First-principles data

Compound  Space group  Functional  Result
GeSb3Se6  R3  DFT (r2SCAN)  median-to-maximum ratio of the plasma frequencies along the three principal axes 1; α_sol (flat surface) 60 %; quasi-static Q_LSPR (−ε_1/ε_2) at 1064 nm 0.00; reflectance at 1064 nm 33 %; reflectivity difference ΔR between polarisations at λ = 1064 nm 3 points
Ca2Ga3Ge  P3m1  DFT (r2SCAN)  median-to-maximum ratio of the plasma frequencies along the three principal axes 1; α_sol (flat surface) 53 %; T_vis (daylight, 200 nm thick film) 0.00 %; quasi-static Q_LSPR (−ε_1/ε_2) at 555 nm 0.00; reflectance at 555 nm 42 %; reflectivity difference ΔR between polarisations at λ = 555 nm 21 points